DFT results

SevenNet-l3i5 (machine-learned potential) gives beta-quartz SiO2 a volume of the unit cell (9 atoms) of 126.2 Å³.

DFT-LDA gives CSi3 (space group #8) a volume of the unit cell (16 atoms) of 227.9 Å³.

DFT (PBE) gives LiMgRuGa (space group F-43m) a volume of the unit cell of 235.5 Å³ and a number of atoms in the cell of 16.

rev-vdW-DF2 gives Sc2CSb (space group #194) a volume of the unit cell (Z = 2) of 142.6 Å³.